Calculated properties

HSE06 hybrid DFT run on LuYBr3Cl3 (R3, rhombohedral) finished: computed E_g (direct) = 5.64 eV
r²SCAN+U run on Ba12Cr9Sb3O34 (R3) finished: computed E_g (direct) = 1.67 eV
HSE06 hybrid DFT run on KPb2Se2Br (I4/mmm, tetragonal) finished: computed E_g (direct) = 1.63 eV
HSE06 hybrid DFT run on ordered Ba0.5Ca0.5I2 (P2/c, monoclinic) finished: computed E_g (direct) = 4.79 eV
HSE06 hybrid DFT run on BeAlON (Pca21, orthorhombic) finished: computed E_g (direct) = 6.37 eV
HSE06 hybrid DFT run on BaLaInTe3 (C2/m, monoclinic) finished: computed E_g (direct) = 1.31 eV, ρ = 5.47 g/cm³
r²SCAN+rVV10 run on AsSI (Pna21, orthorhombic) finished: computed E_g (direct) = 2.10 eV
HSE06 hybrid DFT run on LiBe3AlO5 (R3m, rhombohedral) finished: computed E_g (direct) = 9.13 eV
vdW-DF-cx run on rock-salt CaSe (Fm-3m) finished: computed E_g (direct) = 2.93 eV [experiment: smallest direct gap 4.9 eV (NaCl structure, 2 K, at X)]
GGA-PBE run on LiPF6 (R-3, rhombohedral) finished: computed E_g (direct) = 7.57 eV
HSE06+D3 run on Rb2Ca2Mg3(CO3)6 (R-3) finished: computed E_g (direct) = 6.31 eV, ρ = 3.22 g/cm³, decomposition energy ΔE_d (compound minus competing phases) = 36 meV atom⁻¹
HSE06 hybrid DFT run on BaGa2SnTe6 (P1, triclinic) finished: computed E_g (direct) = 1.56 eV
HSE06 hybrid DFT run on W2O5Cl2 (Fmm2, orthorhombic) finished: computed E_g (direct) = 3.38 eV
HSE06 hybrid DFT run on Tl3NbO4 (P63, hexagonal) finished: computed E_g (direct) = 3.94 eV, computed band gap with SOC = 3.47 eV
r²SCAN+U run on Bi2MnO6 (P-31c, trigonal) finished: computed E_g (direct) = 1.32 eV
r2SCAN meta-GGA run on Pb3MgTa2O9 (P3m1, trigonal) finished: computed E_g (direct) = 3.48 eV